compound & space group & functional & remark & E_form [eV per atom] & experiment \\
\hline
orthorhombic Ni5Pt3 & No. 71 & r2SCAN & - & -0.10 & - \\
TlAg2CaF8 & P2/m & r2SCAN & - & -2.24 & - \\
monoclinic Zr3Sn4Sb2 & No. 5 & r2SCAN & - & -0.49 & - \\
orthorhombic Bi3SiS6 & No. 36 & r2SCAN+rVV10 & - & -0.43 & - \\
hexagonal SnSeTe & No. 186 & optB88-vdW & doubtful: it includes the strain energy of another functional's geometry & -0.18 & - \\
triclinic FeNi3Pd & No. 2 & r2SCAN & - & -0.05 & - \\
Sn4Ga2S & C2/m & r2SCAN & - & 0.06 & - \\
cubic CaYAgZn & No. 216 & PBEsol & - & -0.29 & - \\
aragonite calcium carbonate & No. 62 & revPBE & - & -2.12 & formation enthalpy = -1207.1 kJ/mol, or -2.5022 eV/atom (aragonite) \\
rhombohedral Cr2GaC (chromium gallium carbide) & No. 160 & RPA@r2SCAN & - & -0.15 & - \\
monoclinic Ni2Pd6Au & No. 12 & r2SCAN & - & -0.03 & - \\
orthorhombic MgSc3O & No. 47 & SevenNet-l3i5 (machine-learned potential) & doubtful: it relaxed to a cell whose proportions differ from the given one's by over 8% & -1.25 & - \\